First-principles data

formula & symmetry & case & functional & work function [eV] & measured \\
\hline
VZrHfS$_6$ & R3 & 2D form, 1L & PBEsol+SOC & 5.96 & - \\
Cr$_2$InSe$_4$ & Fd$\bar{3}$m & (100)-oriented surface, top layer In, then 2 Se & r²SCAN & 4.28 & - \\
PtNi$_3$Y$_4$ & Pm & (100)-oriented surface, top layer YPt, then YNi & r²SCAN & 3.13 & - \\
IrNiNb & Pnma & (011)-oriented surface, non-spin-polarized & r²SCAN & 4.76 & - \\
ReNbSi & Ima2 & (011)-oriented surface, top layer half a layer of Nb, then Nb and 2 Si & r²SCAN & 4.34 & - \\
Sn$_2$Pd & I4/mcm & (101)-oriented surface & r²SCAN & 4.29 & - \\
CoFe$_6$ & R$\bar{3}$m & (01$\bar{1}$5)-oriented surface & r²SCAN & 3.83 & - \\
Ni$_2$Ta$_3$Si & Fd$\bar{3}$m & (100)-oriented surface, top layer 2 Si, then 2 Ni & r²SCAN & 4.96 & - \\
Mo$_5$Ta & P$\bar{3}$m1 & (10$\bar{1}$0)-oriented surface, 11.6 Å thin film & GGA-PBEsol & 4.06 & - \\
CuPtHf & Cmcm & (130)-oriented surface & r²SCAN & 4.09 & - \\
Pd$_7$Co & I4/mmm & (101)-oriented surface, top layer half a layer of Co, then Pd & r²SCAN & 4.77 & - \\
V$_2$AlO$_4$ & I4$_1$/amd & (001)-oriented surface, top layer V$_2$O$_4$, then Al & r²SCAN & 3.70 & - \\
Na2OsO4 & P-62m & (10-10) surface, ending in O over O and NaOs & r²SCAN & 5.05 & - \\
PtInGe & P4/nmm & (102) surface & r²SCAN & 4.60 & - \\
GaFe$_8$ & R$\bar{3}$ & (11$\bar{2}$6)-oriented surface & r²SCAN & 4.07 & - \\
CsCl-type RhHf & - & (111)-oriented surface, top layer half a layer of Rh, then Hf & r²SCAN & 3.68 & - \\
Pt$_2$Co & I4$_1$/amd & (116)-oriented surface & r²SCAN & 5.21 & - \\
MoW$_2$Ta & Fm$\bar{3}$m & (110)-oriented surface, 9.0 Å thin film & SOGGA & 4.71 & - \\
B$_6$C & R$\bar{3}$m & (10$\bar{1}$1)-oriented surface, top layer half a layer of C, then 2 B & r²SCAN & 4.76 & - \\
GaFeMn & P6$_3$/mmc & (11$\bar{2}$4)-oriented surface & r²SCAN & 4.29 & - \\
ZnMgSrGe$_2$ & I$\bar{4}$m2 & (101)-oriented surface, top layer half a layer of Sr, then Mg & r²SCAN & 2.22 & - \\
Y2SnC & P63/mmc & (11-20) surface, 7.2 Å film & EV93 & 2.04 & - \\
TiErSi & P4/nmm & (001)-oriented surface & r²SCAN & 2.83 & - \\
MgPd4Sn2 & R-3m & (0001) surface, 14.5 Å film & GGA-PBEsol & 4.37 & - \\
Pt2Si & I4/mmm & (112) surface & r²SCAN & 5.25 & Pt2Si (I4/mmm): work function = 5.6 eV \\
AlB2-type MnB2 & P6/mmm & (10-11) surface & r²SCAN & 4.80 & MnB2 (P6/mmm): work function = 4.14 eV (thermionic emission) \\
Ta$_3$SiN$_2$ & P6$_3$/mmc & (10$\bar{1}$2)-oriented surface & r²SCAN & 4.05 & - \\
Cu2AlS3 & Imm2 & (010) surface, ending in CuS over AlS & r²SCAN & 5.84 & - \\
breithauptite (nickel antimonide) & P6$_3$/mmc & (10$\bar{1}$1)-oriented surface, top layer Sb, then Ni & r²SCAN & 4.65 & - \\
PtIn2 & Fm-3m & (111) surface & r²SCAN & 4.20 & - \\
GaMn$_4$Sb & P$\bar{6}$m2 & (11$\bar{2}$0)-oriented surface & r²SCAN & 4.48 & - \\
La9AlSn2 & P4/mmm & (100) surface, ending in 6 La over La3AlSn2 & r²SCAN & 3.28 & - \\